Calculations on CsGdO2 [R-3m] with DFT-r2SCAN yield a quadrupole coupling size (Gd) of 647 MHz, a highest NQR line (Gd) of 324 MHz, a field gradient Vzz (O) of 0.189 ×10²¹ V/m², a field gradient's asymmetry (O) of 0.06, a quadrupole coupling size (O) of 0.117 MHz and a highest NQR line (O) of 0.035 MHz. Calculations on Hf₆NiBi₂ [P6̄2m] with r2SCAN+DMFT at 600 K with a fixed double counting, paramagnetic yield a paramagnet's gap by DMFT of 0.0 eV, a mass enhancement by DMFT of 1.02, an electronic heat capacity coefficient γ by DMFT, per formula unit of 12.0 mJ/(mol K²), a largest instantaneous local moment along one axis by DMFT of 1.05 μB and a paramagnet's largest lasting local moment along one axis by DMFT of 0.03 μB. With r2SCAN+D3(BJ), we obtain for C₄H₄I₂HgN₂ [C2/c] a mean distance from the I site to its 10 nearest neighbours of 3.354 Å. With PET-OMAD-S (machine-learned potential), we obtain for AlBNP [P3m1] (-1.5% biaxial strain in the (0001) plane) a volume of 11.1 Å³ per atom.